First-principles data

Experiment gives NiSi2 (Fm-3m) a work function of 5.03 eV. We ran DFT-PBEsol on the (111) surface of NiSi2 (Fm-3m) (18.7 Å film) and found that its vacuum work function is 4.57 eV. We ran DFT (r2SCAN) on a trigonal Cu₂LiP(0001) slab (P3̄m1) and found that its vacuum work function is 1.60 eV. We ran DFT (r2SCAN) on the (110) surface of LiRuIn2 (Fm-3m) (4.5 Å film) and found that its vacuum work function is 3.95 eV. We ran DFT (r2SCAN) on a L12 AlZr₃(110) slab and found that its vacuum work function is 3.86 eV. When a covellite CuS(213̄0) slab is calculated with DFT (r2SCAN), the vacuum work function is 5.35 eV. We ran BLYP on a two-dimensional (2D) nanosheet of VOBr (in-plane strain: -0.75%, biaxial) and found that its vacuum work function is 4.84 eV. We ran DFT-PBE on a rhombohedral Ti₂CsSe₃S(0001) slab (R3̄m) and found that its vacuum work function is 0.94 eV. We ran DFT (LDA) on a two-dimensional (2D) nanosheet of trigonal TiSSe (P3m1) (4 layers thick) (remark: doubtful) and found that its vacuum work function is 5.78 eV.